Q: What does SevenNet-l3i5 (machine-learned potential) give for Au₄BaSi₄Sr₃ (space group C2/m, no. 12)?
A: The unit cell volume is 621.3 Å³, the number of atoms in the cell is 24 and the volume per atom is 25.89 Å³.

Task: estimate the DFT-PBEsol result for Au₃La (space group P6₃/mmc, no. 194).
Answer: unit cell volume (8 atoms) 172.7 Å³

Task: estimate the DFT-PBEsol result for BiCu₂LaO₂S₂ (space group P4mm, no. 99).
Answer: unit cell volume (Z = 1) 127.5 Å³ and volume per atom 15.94 Å³

Task: estimate the PET-OMAD-S (machine-learned potential) result for AlGaSb₂ (space group P4̄m2, no. 115).
Answer: volume of the conventional unit cell 115.3 Å³ and number of atoms in the cell 4

Task: estimate the DFT-PBEsol result for GaRuSr (space group P4/nmm, no. 129).
Answer: volume of the unit cell (6 atoms) 138.7 Å³ and volume per atom 23.12 Å³

Task: estimate the DFT-HSE06 result for ditantalum nitride (Ta₂N) (space group P6₃/mmc, no. 194).
Answer: unit-cell volume (6 atoms) 79.97 Å³

Task: estimate the vdW-DF-cx result for 1T-GeS2 (space group P-3m1).
Answer: unit-cell volume 58.50 Å³, number of atoms in the cell 3 and volume per atom 19.50 Å³

Q: What does r²SCAN+rVV10 give for Ag₂GeHgSSe₃ (space group Cm, no. 8)?
A: The unit cell volume (16 atoms) is 399.2 Å³.

Q: What does DFT-PBEsol give for Ga₃PSb₂ (space group P3m1, no. 156)?
A: The unit-cell volume (Z = 1) is 153.8 Å³ and the volume per atom is 25.64 Å³.

Task: estimate the DFT-r2SCAN result for InN₃W (space group Pbca, no. 61).
Answer: conventional cell volume 1119 Å³, number of formula units Z 16 and volume per atom 13.99 Å³

Q: What does DFT-r2SCAN give for Al₂CdTiZr₃ (space group Pmmm, no. 47)?
A: The cell volume (Z = 2) is 271.9 Å³ and the volume per atom is 19.42 Å³.

Task: estimate the MACE-MPA-0 (machine-learned potential) result for As₂BeGe (space group R3m, no. 160).
Answer: volume of the conventional unit cell (hexagonal axes) 243.3 Å³, number of formula units Z 3 and volume per atom 20.28 Å³